DFT results

| formula | space group | theory | result |
|---|---|---|---|
| RbSbSe₂ | C2/c | r²SCAN+rVV10 | unit cell volume 566.4 Å³; number of formula units Z 4 |
| Ti4Ru3Cu3 | P4/mmm | r2SCAN | conventional cell volume (Z = 1) 138.2 Å³; volume per atom 13.82 Å³ |
| chalcopyrite ZnSiAs₂ | - | mBEEF | unit cell volume (16 atoms) 344.5 Å³; volume per atom 21.53 Å³ |
| La2YS3 | P-3m1 | r2SCAN | cell volume V (6 atoms) 143.9 Å³ |
| V₂MoS₈ | Cmm2 | PET-OMAD-S (machine-learned potential) | volume of the conventional unit cell 577.4 Å³; number of formula units Z 2 |
| CdHgSeTe | P3m1 | MACE-MPA-0+D3(BJ) (machine-learned potential) | volume of the unit cell 129.3 Å³; number of atoms in the cell 4 |
| Sr₄CaCu | P4/mmm | HSE06 | unit-cell volume 266.9 Å³; number of formula units Z 1 |
| Pt3Ni4 | Immm | PBEsol | unit-cell volume (14 atoms) 175.4 Å³ |
| Ca₂CdPAs | Cmc2₁ | r2SCAN | cell volume V (Z = 4) 495.5 Å³ |
| Cu₂Ag₃Al | P2/m | PET-MAD-S 1.6 (machine-learned potential) | volume of the unit cell (6 atoms) 89.43 Å³; volume per atom 14.90 Å³ |
| PuGa₂ | P6/mmm | r2SCAN | conventional cell volume (3 atoms) 60.25 Å³ |
| ScAg₂ | I4/mmm | r²SCAN+rVV10 | unit cell volume (6 atoms) 109.6 Å³ |
| Li₄BaZn | P-3m1 | r2SCAN | volume of the unit cell 314.0 Å³; number of formula units Z 2; volume per atom 26.17 Å³ |
| CsRbSc₄Hf₆N₁₂ | P2/m | PBEsol | volume of the unit cell (24 atoms) 307.7 Å³ |
| Si₂SO₃ | C2 | revTPSS | volume of the unit cell 204.9 Å³; number of atoms in the cell 12 |
| BaCuInP₂ | I-4m2 | r²SCAN+rVV10 | cell volume V (10 atoms) 221.3 Å³ |